BEEF-vdW predicts that HfAg [P4/nmm, no. 129] has a conventional cell volume of 79.92 Å³, a number of formula units Z of 2 and a volume per atom of 19.98 Å³.
DFT-r2SCAN predicts that ZrMnFe [Cmcm, no. 63] has a volume of the conventional unit cell of 375.8 Å³ and a number of formula units Z of 8.
rVV10 gives Ge4SOSeTe [Pm] a conventional cell volume of 192.4 Å³, a number of formula units Z of 1 and a volume per atom of 24.05 Å³.
MS2 predicts that rock-salt calcium selenide has a volume of the conventional unit cell (Z = 4) of 207.6 Å³.
DFT-r2SCAN predicts that Ca2SnSbO6 [P21/m] has a conventional cell volume (Z = 2) of 257.0 Å³.
LAK predicts that Cu3Au-type PtCu<sub>3</sub> has a unit cell volume (Z = 1) of 52.71 Å³.
r²SCAN+rVV10 predicts that CsKSnI<sub>6</sub> [Cm, no. 8] has a cell volume V of 765.9 Å³, a number of formula units Z of 2 and a volume per atom of 42.55 Å³.
DFT-r2SCAN gives Mg<sub>2</sub>IrO<sub>4</sub> [C222<sub>1</sub>, no. 20] a cell volume V (56 atoms) of 612.1 Å³.
DFT-r2SCAN gives V (vanadium) [Im-3m, no. 229] a conventional cell volume of 26.55 Å³ and a number of atoms in the cell of 2.
PET-OMat-S+D3(BJ) (machine-learned potential) gives AlTe (aluminum monotelluride) [R-3m, no. 166] a conventional cell volume (hexagonal axes, 12 atoms) of 366.4 Å³.
DFT-r2SCAN gives Sr<sub>2</sub>Au<sub>3</sub>Hg [P-6m2, no. 187] a unit cell volume (Z = 1) of 158.0 Å³ and a volume per atom of 26.33 Å³.
PBE+U predicts that CsGdHgSe3 [Cmcm] has a conventional cell volume of 801.4 Å³ and a number of atoms in the cell of 24.